When electrons as charge carriers in boron disulfide (BS₂) (P2₁/c, no. 14) is calculated with r2SCAN + spin-orbit coupling, the Seebeck coefficient S at T = 900 K and doping concentration 1e+18 cm⁻³ is -808 uV/K, the Seebeck coefficient S at T = 900 K and doping concentration 1e+19 cm⁻³ is -610 uV/K, the Seebeck coefficient S at T = 900 K and doping concentration 1e+20 cm⁻³ is -412 uV/K and the Seebeck coefficient S at T = 900 K and doping concentration 1e+21 cm⁻³ is -216 uV/K.